First-principles data

1. rhombohedral Mo$_6$Pt$_7$ (R$\bar{3}$m, no. 166): r2SCAN cell volume V (hexagonal axes) 615.7 Å³, number of formula units Z 3
2. rhombohedral Cd$_2$Zn$_2$S$_3$Te (R3m, no. 160): LDA cell volume V (hexagonal axes) 556.7 Å³, number of formula units Z 3
3. rhombohedral Mn$_2$NiMoO$_6$ (R3, no. 146): r2SCAN (remark: doubtful) cell volume V (hexagonal axes) 309.8 Å³, number of formula units Z 3, volume per atom 10.33 Å³
4. trigonal Cs$_2$PdC$_2$ (P$\bar{3}$m1, no. 164): PBE cell volume V (Z = 1) 151.4 Å³, volume per atom 30.28 Å³
5. cubic KTaSe$_3$ (Pm$\bar{3}$m, no. 221): revTPSS cell volume V 131.4 Å³, number of formula units Z 1
6. hexagonal Ta$_2$MoS$_4$Se$_2$ (P$\bar{6}$m2, no. 187): rev-vdW-DF2 cell volume V (Z = 1) 181.9 Å³
7. orthorhombic TiPdAu$_2$ (Pmmn, no. 59): PBEsol cell volume V 126.0 Å³, number of atoms in the cell 8
8. orthorhombic Ca$_2$PtZn (Amm2, no. 38): PET-OMat-S (machine-learned potential) cell volume V 198.1 Å³, number of atoms in the cell 8, volume per atom 24.76 Å³
9. low cristobalite (silicon(IV) oxide): Vashishta (force field) cell volume V (Z = 4) 162.5 Å³, volume per atom 13.55 Å³
10. cubic Ni$_3$In (Pm$\bar{3}$m, no. 221): LDA cell volume V 48.64 Å³, number of atoms in the cell 4
11. NbNi2 (P63/mmc): r2SCAN cell volume V (Z = 4) 152.1 Å³
12. MnCrMoO6 (P42nm): r2SCAN cell volume V 181.4 Å³, number of formula units Z 2, volume per atom 10.08 Å³
13. monoclinic Al$_4$SiGe$_3$P$_4$ (Cm, no. 8): r2SCAN cell volume V (24 atoms) 508.5 Å³
14. cubic CsCdCl3 (Pm-3m): BLYP cell volume V 162.6 Å³, number of formula units Z 1
15. L21 ZrRu$_2$Sn: HSE06 cell volume V 262.9 Å³, number of atoms in the cell 16
16. hexagonal Ta$_5$BSn$_3$ (P6$_3$/mcm, no. 193): r2SCAN cell volume V (18 atoms) 314.2 Å³
17. Sc4Pd2Ag (R-3m): r2SCAN+rVV10 cell volume V (hexagonal axes, Z = 3) 419.6 Å³
18. Y5SbS5 (C2/m): r2SCAN+rVV10 cell volume V 540.1 Å³, number of formula units Z 2
19. hexagonal V$_4$AuCuC$_2$ (P$\bar{6}$m2, no. 187): PET-MAD-S 1.6 (machine-learned potential) cell volume V (Z = 1) 93.85 Å³
20. trigonal GaGeP (P3m1, no. 156): BLYP cell volume V 139.5 Å³, number of formula units Z 2
21. orthorhombic dysprosium orthoaluminate (Pnma, no. 62): PBE cell volume V 208.8 Å³, number of formula units Z 4
22. rhombohedral MoRu$_{11}$ (R32, no. 155): GFN1-xTB (tight binding) cell volume V (hexagonal axes, Z = 3) 521.9 Å³
23. TiCo4Ir (F-43m): MACE-MPA-0 (machine-learned potential) cell volume V 294.2 Å³, number of formula units Z 4
24. hexagonal Hf$_5$Sn$_4$ (P6$_3$/mcm, no. 193): r2SCAN+rVV10 cell volume V (Z = 2) 383.6 Å³